| Formula | Space group | System | Theory | Result |
|---|---|---|---|---|
| trigonal C1 Ta2 | P$\bar{3}$m1 | (01$\bar{1}$2) surface plane | DFT (r2SCAN) | surface energy 3.05 J/m² |
| monoclinic Be1 F6 Na4 | Cc | - | hybrid DFT (HSE06) | calculated least direct gap 8.10 eV; calculated band gap with spin-orbit coupling 8.10 eV |